DFT results

| Compound | Symmetry | Functional | Result |
|---|---|---|---|
| CoPdSi<sub>2</sub> | Pmn2<sub>1</sub> | PBEsol | volume of the conventional unit cell (Z = 2) 103.6 Å³ |
| S<sub>3</sub>Se<sub>4</sub>Sn<sub>8</sub>Te | R3m | r2SCAN | volume of the unit cell (hexagonal axes) 1316 Å³; number of formula units Z 3; volume per atom 27.42 Å³ |